First-principles data

AuGaS2 in Fdd2 by r²SCAN -> me*[100] 0.16 m₀, electron effective mass along the c axis 0.33 m₀, me* along b 0.53 m₀
Na4Ho3TmSe8 in R-3m by r2SCAN+rVV10 -> me* in the ab plane 0.46 m₀, electron effective mass along the c axis 0.70 m₀
ReP3 in Pnma by r²SCAN -> me*[100] 0.33 m₀, electron effective mass along the c axis 0.78 m₀, me* along b 1.2 m₀
K2YF5 in Pnma by r²SCAN -> me*[100] 0.56 m₀, electron effective mass along the c axis 0.57 m₀, me* along b 0.57 m₀